Calculated properties

When melt-quenched amorphous Sb22Se78 is calculated with r2SCAN+rVV10, the dens. is 4.80 g/cm^3.

When melt-quenched amorphous HfAlOxNy (Hf:Al = 89:11, O:N = 57:43) is calculated with r2SCAN+rVV10 (remark: a learned potential made the glass), the dens. is 9.40 g/cm^3.

When MnFeB2 in I41md, tetragonal is calculated with DFT (r2SCAN), the mass per unit volume is 6.68 g/cm^3, the formation energy with respect to competing phases is 6 meV per atom, the cohesive energy is 5.45 eV/atom and the electronic density of states at the Fermi level N(E_F) is 0.36 per eV per atom.

We ran DFT (r2SCAN) on Ti6MgS2 in P-62m and found that its mass per unit volume is 4.437 g/cm^3, its average nearest-neighbor distance is 2.562 Å, its a is 6.755 Å, its unit-cell edge length c is 3.557 Å and its mean bond length between the Mg site and its 6 nearest neighbours is 2.553 Å.

We ran DFT (r2SCAN) on YRhTiO5 in P21/c, monoclinic and found that its mass per unit volume is 6.04 g/cm^3, its formation energy with respect to competing phases is 6 meV per atom and its cohesive energy is 6.34 eV/atom.

When AuTaSbS5 in P-1 is calculated with r2SCAN+rVV10, the mass per unit volume is 5.18 g/cm^3, the formation energy with respect to competing phases is 140 meV per atom and the cohesive energy is 4.24 eV/atom.

When Au4Ge in P4/nbm, tetragonal is calculated with DFT (r2SCAN) (remark: elastically unstable), the mass per unit volume is 15.3 g/cm^3.

We ran r2SCAN+rVV10 on Hg2ZnO3 in Pc, monoclinic and found that its mass per unit volume is 9.97 g/cm^3, its formation energy with respect to competing phases is 22 meV per atom and its cohesive energy is 2.78 eV/atom.

When scandium polonide (ScPo) in P63/mmc, hexagonal is calculated with DFT (r2SCAN), the mass per unit volume is 7.52 g/cm^3, the formation energy with respect to competing phases is 35 meV per atom, the cohesive energy is 4.05 eV/atom and the electronic density of states at the Fermi level N(E_F) is 0.71 per eV per atom.

We ran DFT (r2SCAN) on SrCaAlTaO6 in I-4, tetragonal and found that its mass per unit volume is 6.26 g/cm^3, its formation energy with respect to competing phases is 17 meV per atom and its cohesive energy is 6.58 eV/atom.

When BaAg2ZnGe in Imm2, orthorhombic is calculated with DFT (r2SCAN), the mass per unit volume is 7.031 g/cm^3, the average nearest-neighbor distance is 2.805 Å, the a is 4.592 Å, the unit-cell edge length b is 4.700 Å, the unit-cell edge length c is 10.75 Å and the Ge–neighbour distance averaged over the 4 closest atoms is 2.690 Å.

When Nb2Te in P4/nmm, tetragonal is calculated with vdW-DF3-opt2, the mass per unit volume is 8.12 g/cm^3, the formation energy with respect to competing phases is 8 meV per atom and the electronic density of states at the Fermi level N(E_F) is 0.83 per eV per atom.

We ran DFT (r2SCAN) on strontium magnesium tungstate (Sr2MgWO6) in C2/m, monoclinic and found that its mass per unit volume is 6.43 g/cm^3.

We ran DFT (r2SCAN) on Li2ThCl6 in P-31m, trigonal and found that its mass per unit volume is 3.48 g/cm^3, its formation energy with respect to competing phases is 27 meV per atom and its cohesive energy is 4.17 eV/atom.

When barium hafnium sulfide (BaHfS3) in R-3, rhombohedral is calculated with DFT (r2SCAN), the mass per unit volume is 5.08 g/cm^3, the formation energy with respect to competing phases is 72 meV per atom and the cohesive energy is 5.52 eV/atom.

When InTiO3 in P-31m, trigonal is calculated with r2SCAN+U, the mass per unit volume is 4.48 g/cm^3 and the formation energy with respect to competing phases is 19 meV per atom.

We ran r2SCAN+rVV10 on melt-quenched amorphous Ag5Sb21Si23Te51 (remark: a learned potential made the glass) and found that its dens. is 5.19 g/cm^3.

We ran r2SCAN+rVV10 on melt-quenched amorphous O0.4545Hf0.1818Si0.1818N0.1818 (remark: a learned potential made the glass) and found that its mass per unit volume is 6.23 g/cm^3.

When Ni2AuTe6 in P-31m is calculated with DFT (r2SCAN), the mass per unit volume is 8.194 g/cm^3, the average nearest-neighbor distance is 2.626 Å, the a is 6.899 Å, the unit-cell edge length c is 5.309 Å and the mean bond length between the Ni site and its 6 nearest neighbours is 2.603 Å.

When BaSiC3 in P63/mmc is calculated with DFT (r2SCAN), the mass per unit volume is 4.10 g/cm^3, the formation energy with respect to competing phases is 17 meV per atom, the cohesive energy is 6.15 eV/atom and the electronic density of states at the Fermi level N(E_F) is 0.31 per eV per atom.

When Li2Mg2Ni2IrO8 in Cmm2 is calculated with r2SCAN+U, the mass per unit volume is 5.73 g/cm^3 and the formation energy with respect to competing phases is 78 meV per atom.

When melt-quenched amorphous Hf0.74Ta0.18Ge0.08O2.09 is calculated with r2SCAN+rVV10 (remark: a learned potential made the glass), the mass density ρ_m is 8.669 g/cm^3, the Young's modulus of elasticity is 131.597 GPa, the mean cation coordination number is 6.148, the mean bond length ⟨d⟩ is 2.066 Å and the formation energy relative to the pure elements is -3.434 eV/atom.

We ran r2SCAN+rVV10 on melt-quenched amorphous (P2O5)0.4(Al2O3)0.2(Na2O)0.35(K2O)0.05 (remark: a learned potential made the glass) and found that its dens. is 2.59 g/cm^3.

We ran DFT (r2SCAN) on Er3Au3Sb4 in I-43d and found that its mass per unit volume is 11.05 g/cm^3 and its formation energy with respect to competing phases is -43 meV per atom.

When amorphous Si54Al25B14Ti7 oxide is calculated with r2SCAN+rVV10 (remark: a learned potential made the glass), the mass density ρ_m is 2.364 g/cm^3, the Young's modulus of elasticity is 69.382 GPa, the mean cation coordination number is 3.967, the mean bond length ⟨d⟩ is 1.649 Å and the formation energy relative to the pure elements is -2.955 eV/atom.

We ran DFT (r2SCAN) on Ag5CuF8 in R3m, rhombohedral and found that its mass per unit volume is 5.89 g/cm^3.

We ran r2SCAN+rVV10 on Nd2SiP in Cmcm, orthorhombic and found that its mass per unit volume is 5.76 g/cm^3, its formation energy with respect to competing phases is 10 meV per atom and its electronic density of states at the Fermi level N(E_F) is 0.32 per eV per atom.

When Hf2Co3IrIn2 in Pn-3m is calculated with DFT (r2SCAN), the mass per unit volume is 12.49 g/cm^3, the formation energy with respect to competing phases is 7 meV per atom, the cohesive energy is 5.27 eV/atom and the electronic density of states at the Fermi level N(E_F) is 0.29 per eV per atom.

When melt-quenched amorphous Hf0.73Sr0.15Si0.12O1.85 is calculated with r2SCAN+rVV10 (remark: a learned potential made the glass), the mass density ρ_m is 7.854 g/cm^3, the Young's modulus of elasticity is 124.650 GPa, the mean cation coordination number is 6.180, the mean bond length ⟨d⟩ is 2.157 Å and the formation energy relative to the pure elements is -3.598 eV/atom.

We ran DFT (r2SCAN) on NdCrGeO5 in Pbam, orthorhombic and found that its mass per unit volume is 6.25 g/cm^3 and its formation energy with respect to competing phases is -26 meV per atom.

When SiC2H4F4 in P-1, triclinic is calculated with r2SCAN+rVV10, the mass per unit volume is 1.83 g/cm^3, the formation energy with respect to competing phases is 31 meV per atom and the cohesive energy is 4.64 eV/atom.

When Ga3BAs4 in P3m1, trigonal is calculated with DFT (r2SCAN), the mass per unit volume is 5.263 g/cm^3, the average nearest-neighbor distance is 2.311 Å, the a is 3.846 Å, the unit-cell edge length c is 12.80 Å and the mean bond length between the B site and its 4 nearest neighbours is 2.261 Å.